Computed values

wurtzite ZnO (space group P63mc), Sc on Zn's site by r2SCAN with HSE06 band edges (remark: further charges may be stable) -> charge-state transition level (+1/0) under the CBM 0.03 eV
BaSr2GaO4F (space group I4/mcm, #140), N atom occupying an O lattice site by r2SCAN with HSE06 band edges -> charge-state transition level (+3/+2) under the CBM 5.13 eV, charge-state transition level (+2/+1) referenced to the VBM 1.45 eV, charge-state transition level (+2/+1) under the CBM 4.29 eV, charge-state transition level (+1/0) referenced to the VBM 1.51 eV, charge-state transition level (+1/0) under the CBM 4.22 eV